{"compound": "InGaP2N4O2", "space_group": "P1", "method": "SevenNet-l3i5 (machine-learned potential)", "volume of the conventional unit cell [Å³]": 128.3, "number of formula units Z": 1}
{"compound": "cobalt ditelluride", "space_group": "#205", "method": "SevenNet-0 (machine-learned potential)", "volume of the conventional unit cell (Z = 4) [Å³]": 252.8}
{"compound": "diiron trioxide", "space_group": "#141", "method": "r2SCAN+U", "volume of the conventional unit cell [Å³]": 900.0, "number of atoms in the cell": 80, "volume per atom [Å³]": 11.25}
{"compound": "ScMg2Ga2Al5", "space_group": "#65", "method": "r²SCAN", "volume of the conventional unit cell [Å³]": 350.6, "number of atoms in the cell": 20}
{"compound": "Nb6WSi", "space_group": "#200", "method": "r2SCAN+rVV10", "volume of the conventional unit cell (8 atoms) [Å³]": 136.2, "volume per atom [Å³]": 17.03}
{"compound": "Ir3Ni2PtCu3", "space_group": "#157", "method": "SCAN", "volume of the conventional unit cell (Z = 1) [Å³]": 112.8}
{"compound": "WSSe", "space_group": "#160", "method": "r2SCAN+D3(BJ)", "volume of the conventional unit cell (hexagonal axes) [Å³]": 346.2, "number of atoms in the cell": 18, "volume per atom [Å³]": 19.23}
{"compound": "Cs2NaYBr6", "space_group": "#166", "method": "r²SCAN", "volume of the conventional unit cell (hexagonal axes) [Å³]": 2218, "number of formula units Z": 6}
{"compound": "copper indium selenide", "space_group": "#160", "method": "PBE", "volume of the conventional unit cell (hexagonal axes, 12 atoms) [Å³]": 308.0}
{"compound": "Hf2Zr3TiFeSe2", "space_group": "#8", "method": "PBEsol", "volume of the conventional unit cell (36 atoms) [Å³]": 649.1, "volume per atom [Å³]": 18.03}
{"compound": "NaBi", "space_group": "P4/mmm", "method": "SevenNet-l3i5 (machine-learned potential)", "volume of the conventional unit cell [Å³]": 58.13, "number of formula units Z": 1}
{"compound": "ReMoO6", "space_group": "#99", "method": "PET-MAD-S 1.6 (machine-learned potential)", "volume of the conventional unit cell (Z = 1) [Å³]": 107.7}
{"compound": "Hf3Nb4N7", "space_group": "C2/m", "method": "r2SCAN+SOC", "volume of the conventional unit cell [Å³]": 314.6, "number of atoms in the cell": 28}
{"compound": "AgIn5Se4S4", "space_group": "#111", "method": "r2SCAN+rVV10", "volume of the conventional unit cell (14 atoms) [Å³]": 374.5}
{"compound": "Nb2Fe3Zn", "space_group": "#166", "method": "r²SCAN", "volume of the conventional unit cell (hexagonal axes) [Å³]": 248.2, "number of formula units Z": 3}
{"compound": "MoAs2S", "space_group": "P-1", "method": "r²SCAN", "volume of the conventional unit cell (16 atoms) [Å³]": 329.4}
{"compound": "SrGaGeH", "space_group": "#156", "method": "PW91", "volume of the conventional unit cell (Z = 1) [Å³]": 79.40, "volume per atom [Å³]": 19.85}
{"compound": "InMoF6", "space_group": "#148", "method": "HSE06", "volume of the conventional unit cell (hexagonal axes) [Å³]": 377.8, "number of atoms in the cell": 24, "volume per atom [Å³]": 15.74}
{"compound": "BiAuS2", "space_group": "#1", "method": "r2SCAN+rVV10", "volume of the conventional unit cell (Z = 2) [Å³]": 198.0}
{"compound": "Fe3AlB4", "space_group": "#47", "method": "r²SCAN", "volume of the conventional unit cell [Å³]": 67.92, "number of formula units Z": 1}
{"compound": "bismuth orthoniobate", "space_group": "#13", "method": "r²SCAN", "volume of the conventional unit cell (Z = 2) [Å³]": 158.6, "volume per atom [Å³]": 13.22}
{"compound": "sodium borofluoride", "space_group": "#181", "method": "PBE", "volume of the conventional unit cell (18 atoms) [Å³]": 264.8}
{"compound": "Pa4U", "space_group": "C2/m", "method": "r²SCAN", "volume of the conventional unit cell [Å³]": 239.4, "number of formula units Z": 2, "volume per atom [Å³]": 23.94}
{"compound": "caesium copper trichloride", "space_group": "#15", "method": "r2SCAN+rVV10", "volume of the conventional unit cell (20 atoms) [Å³]": 525.4, "volume per atom [Å³]": 26.27}
{"compound": "Ti2Be17", "space_group": "R-3m", "method": "r²SCAN", "volume of the conventional unit cell (hexagonal axes, Z = 3) [Å³]": 499.3}
{"compound": "FeIrSeCl5", "space_group": "P-1", "method": "r2SCAN+U+rVV10", "volume of the conventional unit cell [Å³]": 380.0, "number of formula units Z": 2}
{"compound": "Hf2WAu", "space_group": "#123", "method": "TPSS", "volume of the conventional unit cell (Z = 1) [Å³]": 74.53}
{"compound": "W2O2I3Br5", "space_group": "P1", "method": "r2SCAN+rVV10", "volume of the conventional unit cell [Å³]": 339.2, "number of formula units Z": 1}
{"compound": "Fe3Ni2", "space_group": "R-3m", "method": "MACE-MPA-0 (machine-learned potential)", "volume of the conventional unit cell (hexagonal axes, 15 atoms) [Å³]": 174.9, "volume per atom [Å³]": 11.66}
{"compound": "hexagonal trisodium phosphide", "method": "PBEsol", "volume of the conventional unit cell [Å³]": 184.4, "number of atoms in the cell": 8}
{"compound": "Au2Cu2In3Sn", "space_group": "Pmm2", "method": "r²SCAN", "volume of the conventional unit cell (Z = 1) [Å³]": 157.1}
{"compound": "Cs3LaSm2S6", "space_group": "#12", "method": "r2SCAN+rVV10", "volume of the conventional unit cell [Å³]": 737.3, "number of atoms in the cell": 24}